DFT results

PtCu2 (P-62m) by r2SCAN -> unit cell volume 119.5 Å³, number of formula units Z 3, volume per atom 13.28 Å³
Zn3YN3 (P63/mmc, No. 194) by HSE06 -> unit cell volume 172.6 Å³, number of formula units Z 2, volume per atom 12.33 Å³
cubic antiperovskite Ca3GeO (Pm-3m, No. 221) by r2SCAN -> unit cell volume (5 atoms) 104.1 Å³, volume per atom 20.82 Å³
Ti2InYO7 (Imma, No. 74) by PBEsol -> unit cell volume (Z = 4) 499.4 Å³, volume per atom 11.35 Å³
AlTa (P4/mmm, No. 123) by PBE -> unit cell volume 33.48 Å³, number of atoms in the cell 2, volume per atom 16.74 Å³
Pb2SbBr (P3m1, No. 156) by r2SCAN -> unit cell volume 154.9 Å³, number of formula units Z 1, volume per atom 38.73 Å³
BiLaCaSrO6 (Pc, No. 7) by HSE06 -> unit cell volume 296.2 Å³, number of atoms in the cell 20, volume per atom 14.81 Å³
orthorhombic PtSi by PBEsol -> unit cell volume 119.6 Å³, number of atoms in the cell 8
LaCsTe2 (R-3m, No. 166) by r2SCAN -> unit cell volume (hexagonal axes, Z = 3) 527.0 Å³
Pd2FeMn (I-4m2, No. 119) by PBE -> unit cell volume 114.7 Å³, number of atoms in the cell 8
PrKTe2 (R-3m, No. 166) by r2SCAN+rVV10 -> unit cell volume (hexagonal axes, 12 atoms) 450.5 Å³, volume per atom 37.54 Å³
TaTe2 (C2/m) by r2SCAN+rVV10 -> unit cell volume 318.8 Å³, number of formula units Z 4